Calculated properties

We ran r²SCAN+U+rVV10 on MgFe2Si4O12 [P-1] and found that its unit cell volume is 222.5 Å³ and its number of formula units Z is 1. When AlAs$_{5}$B$_{4}$ [R3m] is calculated with PET-OMat-S (machine-learned potential), the cell volume (hexagonal axes) is 469.3 Å³, the number of formula units Z is 3 and the volume per atom is 15.64 Å³.